At the r²SCAN+rVV10 level, the sodium uranium tin selenide Na3USn2Se6 (C2/m, #12) shows a minimum U–Se interatomic distance of 2.77 Å, a minimum Sn–Se interatomic distance of 2.95 Å and a minimum Na–Se interatomic distance of 2.97 Å.